Computed values

formula	space group	functional	remark	result
CuInTeS	I2_12_12_1	r2SCAN + SOC	The undoped crystal's own electrons and holes change the coefficient by 10 μV/K or more up to 10¹⁸ per cm³ at 300 K, up to 10¹⁹ at 600 K and up to 10²⁰ at 900 K, and the second set's often at heavier doping and lower temperature too. Those values, of which some even have their sign reversed, hang on the gap, and on giving electrons and holes the same relaxation time. r2SCAN usually makes a gap too narrow. HSE06 gives these bands a gap of 0.71 eV	intrinsic σ/τ at 300 K 0.041 ×10¹⁸ per Ω m s; intrinsic σ/τ at 600 K 0.48 ×10¹⁸ per Ω m s; intrinsic σ/τ at 900 K 1.4 ×10¹⁸ per Ω m s
hexagonal GST	-	HSE06 + SOC	-	conductivity-to-relaxation-time ratio (undoped, a direction, 300 K) 0.0078 ×10¹⁸ per Ω m s; conductivity-to-relaxation-time ratio (undoped, a direction, 600 K) 0.31 ×10¹⁸ per Ω m s; undoped conductivity σ along lattice vector c divided by scattering time τ at 300 K 0.00064 ×10¹⁸ per Ω m s